Computed values

Formula, Symmetry, System, Functional, Remark, Result
Li2NbF6, P-31m, "(10-10) surface, ending in LiF2 over NbF2, from the bulk band edges", HSE06, -, CBM depth below vacuum 2.70 eV
Y4SnAsTe2, P2/m, -, r²SCAN+rVV10, -, real part of the relative permittivity at 633 nm 6.5; imaginary part of the dielectric function at 633 nm 9.1
AgCuIn2Se4, I-4, -, r²SCAN+rVV10, -, Cu–Se nearest-neighbor distance 2.41 Å; In–Se nearest-neighbor distance 2.60 Å; Ag–Se nearest-neighbor distance 2.62 Å
strontium hafnium nickel arsenide (SrHfNiAs2), "I-4m2, No. 119", -, vdW-DF2, -, heat of formation -0.82 eV per atom
"AgGaS2 (101) on BaSnO3 (110), fit 2", -, -, r²SCAN+rVV10, -, separation work 0.847 J/m^2; shortest distance across the interface 1.82 Å; interface dipole barrier 0.751 eV
MnPt8 intermetallic, "I4/mmm, No. 139", "(100) surface plane, top layer 3 Pt, then 3 Pt", r2SCAN, -, vacuum work function 5.40 eV
Ba2CaCuGa2F14, C2/c, at 300 K, r2SCAN, -, third-order force as a percentage of the second-order force for classical thermal displacements 20; four-phonon percentage of the total scattering rate of heat-carrying phonons 12; coherence contribution to lattice thermal conductivity in percent 37
AlMo2TiC2 MAX phase, -, "vanadium substituting for molybdenum, x_V = 6.25%", PBEsol, "doubtful: the average over energy may be far from the value at the Fermi level itself, and can even change the other way", "near-Fermi-level density of states (DOS, window half-width ≈ 0.4 eV) 0.441 states/eV per atom"
IrPTe, "Pmn2_1, No. 31", -, HSE06, -, calculated E_g 0.96 eV
strontium zinc arsenide (Sr2Zn2As3), "C2/m, No. 12", -, r2SCAN, -, "electron DOS mass m_de 0.50 m_e; N_c at 300 K 8.8e+18 cm^-3; CB1–CB2 separation 0.23 eV; effective mass (holes) 0.42 m_e; m*_DOS,h 1.2 m_e; effective valence band density of states (300 K) 3.1e+19 cm^-3"
molybdenum manganese gallium nitride (Mo2MnGaN), "P4/mmm, No. 123", -, r²SCAN with spin–orbit coupling, -, anisotropy constant K -1.50 MJ/m³; MAE -0.61 meV per magnetic atom; magnetic polarization J (spin only) 0.39 T
ZnS0.967O0.033, P63mc, random alloy, r2SCAN, -, enthalpy of mixing 10.4 meV atom⁻¹; interaction parameter Ω 0.647 eV per shared site; volumetric mass density 4.17 g/cm³; volume in excess of the Vegard's law prediction -0.1 %
Ti5Ge2Sb, I4/mcm, -, r2SCAN, -, "Ti 3d orbital occupancy per atom 3.0; titanium 3d band centre (filled states only, Fermi level at zero) -1.33 eV; Ge 4s orbital occupancy per atom 1.4; germanium 4s band centre (filled states only, Fermi level at zero) -9.06 eV; Ge 4p orbital occupancy per atom 3.2; germanium 4p band centre (filled states only, Fermi level at zero) -3.09 eV"
MnFe2Ir intermetallic, "P4/mmm, No. 123", -, r2SCAN, -, slope of ln(magnetic moment) vs. ln(volume) 0.80; inverse volume compressibility 182 GPa
Mg2Au3Zn intermetallic, "P4/mmm, No. 123", -, r2SCAN, -, imaginary part of the dielectric constant due to interband transitions at 3 eV 3.4; imaginary part of the dielectric constant due to interband transitions at 5 eV 3.0
ThMnCo4 intermetallic, "P-6m2, No. 187", -, r2SCAN, -, volumetric mass density 9.83 g/cm³; energy above the convex hull of competing phases 47 meV atom⁻¹; atomization energy per atom 4.77 eV per atom; total density of states (TDOS) at E_F 0.78 per eV per atom
Cs3Rb2LiSb2, R-3m, -, PBEsol, without LO-TO splitting, highest phonon wavenumber at q = 0 (without LO–TO splitting) 448 cm-1
Ti3Sn intermetallic, "Pm-3m, No. 221", +1.12% [110]/[001] shear strain, OFR2, -, "near-Fermi-level density of states (DOS, window half-width ≈ 0.2 eV) 1.319 states/eV per atom; energy difference ΔE with respect to the unstrained lattice 0.658 meV atom⁻¹; shearing stress (τ) 1.082 GPa"
YS2, P21/c, -, r²SCAN+rVV10, -, calculated minimum direct band gap 1.41 eV
tin selenide (Sn3Se4), "C2/m, No. 12", -, HSE06, doubtful: it includes the strain energy of another functional's geometry, heat of formation -0.34 eV per atom
Mg2NiF6, P42/mnm, -, r²SCAN+U shifted to the HSE06 gap, -, real part of the refractive index at 589 nm with the electric field perpendicular to c 1.44; refractive index n_c at 589 nm 1.46
rubidium palladium platinum sulfide (Rb2PdPt2S4), "Fmmm, No. 69", -, r²SCAN+rVV10, -, "m_h* along c 0.85 m_e; m*_h,a 1.5 m_e; b-axis hole effective mass 2.3 m_e"
silver indium gallium selenide (Ag2InGaSe4), "I-4, No. 82", -, HSE06 with spin–orbit coupling, -, "intrinsic a-axis conductivity per unit relaxation time (σ_a/τ) at T = 600 K 4.7e-05 ×10¹⁸ per Ω m s; intrinsic a-axis conductivity per unit relaxation time (σ_a/τ) at T = 900 K 0.0040 ×10¹⁸ per Ω m s; conductivity-to-relaxation-time ratio (undoped, c direction, 600 K) 5e-05 ×10¹⁸ per Ω m s; conductivity-to-relaxation-time ratio (undoped, c direction, 900 K) 0.0042 ×10¹⁸ per Ω m s"
lutetium copper zinc arsenide (LuCuZnAs2), "P3m1, No. 156", "temperature: 900, bands: hse06, carriers: holes, doping: 19", strained cells' stresses (r²SCAN), -, longitudinal modulus M passed to AMSET 144 GPa